DFT results

rhombohedral KNaSr₂Cl₆ [R3], -0.8% equibiaxial strain in (101̄0) by r2SCAN meta-GGA (remark: doubtful) -> hole mass (harmonic mean over directions) 1.679 m_e
tetragonal TaAs [I4₁md] by r2SCAN meta-GGA -> net moment 0.00 μB per atom